Calculated properties

| Formula | Space group | Method | Result |
|---|---|---|---|
| diopside (CaMgSi2O6) | C2/c | r2SCAN | stiffness matrix element C44 82.9 GPa; stiffness matrix element C55 58.9 GPa; stiffness matrix element C66 76.6 GPa; stiffness matrix element C15 20.6 GPa; stiffness matrix element C25 12.5 GPa; stiffness matrix element C35 22.6 GPa |
| triclinic Ga1 Ni2 S2 Se1 | P1 | r2SCAN | stiffness matrix element C11 120 GPa; stiffness matrix element C12 55.6 GPa; stiffness matrix element C13 38.0 GPa; stiffness matrix element C22 120 GPa; stiffness matrix element C23 51.4 GPa; stiffness matrix element C33 129 GPa |
| tetragonal Eu5 Si3 | I4/mcm | r2SCAN | stiffness matrix element C11 82.0 GPa; stiffness matrix element C12 21.6 GPa; stiffness matrix element C13 26.1 GPa; stiffness matrix element C33 49.8 GPa; stiffness matrix element C44 30.1 GPa; stiffness matrix element C66 31.8 GPa |
| NbVSi4 | P2 | r2SCAN | stiffness matrix element C44 140 GPa; stiffness matrix element C55 158 GPa; stiffness matrix element C66 144 GPa; stiffness matrix element C15 -4.0 GPa; stiffness matrix element C25 1.5 GPa; stiffness matrix element C35 -0.9 GPa |
| rhombohedral Ca2 In1 Rh3 | R-3m | r2SCAN | stiffness matrix element C11 171 GPa; stiffness matrix element C12 75.0 GPa; stiffness matrix element C13 77.1 GPa; stiffness matrix element C33 195 GPa; stiffness matrix element C44 39.2 GPa; stiffness matrix element C14 13.0 GPa |
| hexagonal Al5 Ba4 Sn1 Sr1 | P-6m2 | r2SCAN | stiffness matrix element C11 65.0 GPa; stiffness matrix element C12 15.0 GPa; stiffness matrix element C13 18.5 GPa; stiffness matrix element C33 66.4 GPa; stiffness matrix element C44 21.7 GPa |